Computed values

Calculations on TlNp2F8 (C2/m) with DFT-r2SCAN yield a hull distance of 12 meV per atom, an atomisation energy per atom of 5.34 eV per atom, a DOS(EF) of 0.78 per eV per atom, a band value of the electronic specific heat coefficient of 20.2 mJ/(mol K²), a ρ of 7.91 g cm⁻³ and an energy of formation including the spin-orbit interaction of -3.683 eV per atom.
Calculations on AgRh3Pt5 (Fmm2) with PBEsol+DMFT yield a γ of 58.293 mJ/(mol K²).
With DFT-r2SCAN, we obtain for Cu10Sn3 with 6 of 20 Cu atoms replaced by Co and 3 of 6 Sn atoms by Al (remark: it fails the test of stability) a volume change relative to the constituent elements of -5.24 %, a formation energy relative to the pure elements of -0.01024 eV/atom and an energy relative to the lowest-energy decomposition products of 0.12 eV/atom.
With r²SCAN+rVV10, we obtain for MgY2Te3 (R-3c) a hull distance of 111 meV per atom, an atomisation energy per atom of 4.32 eV per atom, a DOS(EF) of 0.38 per eV per atom, a band value of the electronic specific heat coefficient of 5.34 mJ/(mol K²), a ρ of 5.54 g cm⁻³ and an energy of formation including the spin-orbit interaction of -1.305 eV per atom.
Calculations on Zr6MoTi2N3 (C2/m) (-3% uniaxial strain along [010]) with PBEsol+DMFT yield a γ of 30.16 mJ/(mol K²).
With DFT-r2SCAN, we obtain for IrCo3Nb2 (P6_3/mmc) a hull distance of 55 meV per atom, an atomisation energy per atom of 5.90 eV per atom, a DOS(EF) of 1.20 per eV per atom, a band value of the electronic specific heat coefficient of 16.98 mJ/(mol K²), a ρ of 11.26 g cm⁻³ and an energy of formation including the spin-orbit interaction of -0.211 eV per atom.
Calculations on Pt2HfMg (Cmcm) with DFT-r2SCAN yield a hull distance of 28 meV per atom, an atomisation energy per atom of 5.90 eV per atom, a DOS(EF) of 0.49 per eV per atom, a band value of the electronic specific heat coefficient of 4.64 mJ/(mol K²), a ρ of 14.23 g cm⁻³ and an energy of formation including the spin-orbit interaction of -1.015 eV per atom.
With DFT-r2SCAN, we obtain for cattierite (CoS2) a vibrational entropy at 50 K of 1.8 J/(mol K), a vibrational entropy at 100 K of 12.6 J/(mol K), a vibrational entropy at 200 K of 41.7 J/(mol K), a vibrational entropy at 298 K of 66.0 J/(mol K), a vibrational entropy at 600 K of 114.3 J/(mol K) and a vibrational entropy at 1000 K of 151.8 J/(mol K). As measured, it has a standard entropy of 74.8 J/(mol K) (cattierite, 298 K).
Calculations on FeNi6Pt (P4/mmm) with DFT-r2SCAN yield a hull distance of 37 meV per atom, an atomisation energy per atom of 4.87 eV per atom, a DOS(EF) of 1.01 per eV per atom, a band value of the electronic specific heat coefficient of 19.12 mJ/(mol K²), a ρ of 11 g cm⁻³ and an energy of formation including the spin-orbit interaction of -0.084 eV per atom.
With DFT-r2SCAN, we obtain for Rh5TiSc2Si2 (P4/mbm) a hull distance of 26 meV per atom, an atomisation energy per atom of 5.95 eV per atom, a DOS(EF) of 0.40 per eV per atom, a band value of the electronic specific heat coefficient of 9.5 mJ/(mol K²) and a ρ of 7.77 g cm⁻³.
Calculations on Ga9Pt2Ca3 (Immm) with DFT-r2SCAN yield a hull distance of 35 meV per atom, an atomisation energy per atom of 3.72 eV per atom, a DOS(EF) of 0.31 per eV per atom, a band value of the electronic specific heat coefficient of 10.4 mJ/(mol K²), a ρ of 7.20 g cm⁻³ and an energy of formation including the spin-orbit interaction of -0.632 eV per atom.
With r²SCAN+rVV10, we obtain for Mo3WTe4S4 (P-6m2) a vibrational entropy at 50 K of 30 J/(mol K), a vibrational entropy at 100 K of 103 J/(mol K), a vibrational entropy at 200 K of 241 J/(mol K), a vibrational entropy at 298 K of 343 J/(mol K), a vibrational entropy at 600 K of 541 J/(mol K) and a vibrational entropy at 1000 K of 692 J/(mol K).
Calculations on Mg3Sc4Th (P4/mmm) with DFT-r2SCAN yield a hull distance of 2 meV per atom, an atomisation energy per atom of 3.43 eV per atom, a DOS(EF) of 1.01 per eV per atom, a band value of the electronic specific heat coefficient of 19.04 mJ/(mol K²), a ρ of 4.10 g cm⁻³ and an energy of formation including the spin-orbit interaction of -0.033 eV per atom.
With DFT-r2SCAN, we obtain for Ga9ScY2 (P4/mmm) a hull distance of 39 meV per atom, an atomisation energy per atom of 3.68 eV per atom, a DOS(EF) of 0.42 per eV per atom, a band value of the electronic specific heat coefficient of 11.8 mJ/(mol K²) and a ρ of 6.38 g cm⁻³.
With PET-MAD, harmonic, at constant volume, on a structure that the potential relaxed and DFT didn't, we obtain for HfSbSiSe6 (C2/m) a harmonic phonon heat capacity at 298 K calculated with a machine-learned potential of 211.5 J/(mol K).
Calculations on Al4Co4Y3 (I-43m) with DFT-r2SCAN yield a hull distance of 67 meV per atom, an atomisation energy per atom of 4.49 eV per atom, a DOS(EF) of 0.71 per eV per atom, a band value of the electronic specific heat coefficient of 18.3 mJ/(mol K²) and a ρ of 5.25 g cm⁻³.
Calculations on Ga6MnSm2 (Fm-3m) with DFT-r2SCAN yield a molar heat capacity at constant volume at 50 K of 73.8 J/(mol K), a molar heat capacity at constant volume at 100 K of 155.7 J/(mol K), a molar heat capacity at constant volume at 200 K of 202.5 J/(mol K), a molar heat capacity at constant volume at 298 K of 214.2 J/(mol K), a molar heat capacity at constant volume at 600 K of 222.3 J/(mol K) and a molar heat capacity at constant volume at 1000 K of 223.2 J/(mol K).
Calculations on AuFeY2 (P4/mmm) (-1.5% biaxial strain in the (001) plane) with PBEsol+DMFT yield a γ of 12.152 mJ/(mol K²).
With DFT-r2SCAN, we obtain for CdZr3H (Pm-3m) a hull distance of 8 meV per atom, an atomisation energy per atom of 4.36 eV per atom, a DOS(EF) of 0.40 per eV per atom, a band value of the electronic specific heat coefficient of 4.70 mJ/(mol K²) and a ρ of 7.19 g cm⁻³.
Calculations on the (0 0 1) face of layered perovskite RuSr2O4 (12.7 Å film) with PBEsol+DMFT yield a γ of 18.935 mJ/(mol K²).
Calculations on Mg4IrPdSi2 (P-6m2) with DFT-r2SCAN yield a hull distance of 5 meV per atom, an atomisation energy per atom of 3.98 eV per atom, a DOS(EF) of 0.16 per eV per atom, a band value of the electronic specific heat coefficient of 3.12 mJ/(mol K²), a ρ of 5.58 g cm⁻³ and an energy of formation including the spin-orbit interaction of -0.551 eV per atom.
With r²SCAN, quasi-harmonic to first order, at constant pressure, with the electrons' part, if any, we obtain for Hf2Si (I4/mcm) a Cp(300 K) from r2SCAN of 70.2 J/(mol K).
Calculations on Rh5CuS8 (F-43m) with DFT-r2SCAN yield a hull distance of 40 meV per atom, an atomisation energy per atom of 4.47 eV per atom, a DOS(EF) of 0.44 per eV per atom, a band value of the electronic specific heat coefficient of 14.6 mJ/(mol K²) and a ρ of 5.84 g cm⁻³.
With DFT-r2SCAN, we obtain for W3Dy2O12 (C2/c) a molar heat capacity at constant volume at 50 K of 66 J/(mol K), a molar heat capacity at constant volume at 100 K of 150 J/(mol K), a molar heat capacity at constant volume at 200 K of 255 J/(mol K), a molar heat capacity at constant volume at 298 K of 313 J/(mol K), a molar heat capacity at constant volume at 600 K of 384 J/(mol K) and a molar heat capacity at constant volume at 1000 K of 408 J/(mol K).